Computed values

r²SCAN predicts that LaYNiCu [F-43m] has a colour CIELAB (L*) of 74, a colour CIELAB (a*) of -5, a colour CIELAB (b*) of 7 and a colour CIELAB (C*) of 9.